Simulation summary

With AMSET without the carriers' screening of phonons (r²SCAN's bands fitted to HSE06's, with spin-orbit coupling), we obtain for BaGe2 [Pnma] a share of polar phonons in the pure crystal's scattering of electrons at 600 K of 93 %, a ratio of the best axis's peak power factor with electrons at 600 K by AMSET to the worst axis's at that doping of 2.9, a peak power factor with electrons at 600 K by AMSET along the best axis of 27.4 μW/(cm K²), a conductivity with 10¹⁹ electrons per cm³ at 600 K by AMSET of 21 S/cm and a mobility with 10¹⁹ electrons per cm³ at 600 K by AMSET of 13 cm²/(V s).